CaScAlSiO₆ in C2, no. 5 by r2SCAN meta-GGA → mean electron effective mass 4.90 m_e
Na₂TiTe₃O₁₂ in C2/m, no. 12 by r2SCAN meta-GGA → formation energy -1.61 eV/atom
NaYMgWO₆ in P2₁, no. 4 by HSE06 hybrid DFT → calculated least direct gap 5.13 eV
Nb₂PtAu in P4/mmm, no. 123 by r²SCAN-L → calculated band gap 0.00 eV
In₂PdNi in P4/mmm, no. 123 by HSE06 hybrid DFT → lowest optical phonon at the zone centre (negative if imaginary) 60.37 cm⁻¹
C₈H₄ClN₂OTl (001) in P2₁/c, no. 14, top layer a half-occupied layer of H, then Cl by r²SCAN+rVV10 → tensile surface stress averaged over directions 0.0 N/m
NbVW in Imma, no. 74 by r2SCAN meta-GGA → states at Fermi level with spin-orbit coupling 0.46 per eV per atom, cohesive energy with spin-orbit coupling 6.26 eV/atom
Ba2LaAg5S6 in C2/m by r2SCAN meta-GGA → mean electron effective mass 0.72 m_e
HfNbC2 in R-3m by r2SCAN meta-GGA → field gradient Vzz (Hf) 3.32 ×10²¹ V/m², field gradient's asymmetry (Hf) 0.00, quadrupole coupling size (Hf) 271 MHz, highest NQR line (Hf) 58.0 MHz, field gradient Vzz (Nb) -2.35 ×10²¹ V/m², field gradient's asymmetry (Nb) 0.00
RbZnP₃O₉ in R32, no. 155 by r2SCAN meta-GGA (remark: has imaginary modes; without LO-TO splitting) → highest zone-center phonon frequency 1264 cm-1
BaMgCdCl₆ in P3̄1c, no. 163 by r²SCAN+rVV10 → volume 27.9 Å³/atom
Ag₂O₃ (110) in Fdd2, no. 43 by the study of adsorption in HSE06 (starting from r²SCAN's structures) → adsorption energy of OH by HSE06 0.14 eV
Au₅Zn₇ in C2/m, no. 12 by r2SCAN meta-GGA → plasma frequency 6.65 eV, rms Fermi velocity 10.4 ×10⁵ m/s, resistivity times mean free path 12.3 ×10⁻¹⁶ Ω m², lowest plasma frequency 5.06 eV, highest plasma frequency 7.90 eV, resistivity times mean free path along best axis 8.93 ×10⁻¹⁶ Ω m²
MgZn2N2 in P-3m1, Zn on N's site by r²SCAN with HSE06 band edges (remark: further charges may be stable) → transition level above valence band (+3/+2) 1.09 eV, transition level below conduction band (+3/+2) 0.36 eV, transition level above valence band (+2/+1) 1.27 eV, transition level below conduction band (+2/+1) 0.18 eV
LuSi in Cmcm, no. 63, fixed HfSi cell by DFT-LDA (remark: doubtful) → mean Fermi velocity 4.049 10⁵ m/s
SrYIr₄ in F4̄3m, no. 216 by r2SCAN meta-GGA → density of states within about 0.2 eV of the Fermi level 0.887 states/eV per atom, Drude plasma energy (mean over directions) 3.403 eV, resistivity times mean free path, ρλ (mean over directions) 13.63 10⁻¹⁶ Ω m²